Calculated properties

MACE-MPA-0 (machine-learned potential) run on Ga3PAsSb (P3m1) finished: unit cell volume = 147.6 Å³, number of atoms in the cell = 6, volume per atom = 24.61 Å³
PBEsol run on Li2CdSiS2Se2 (Pc) finished: cell volume V = 349.8 Å³, number of atoms in the cell = 16, volume per atom = 21.86 Å³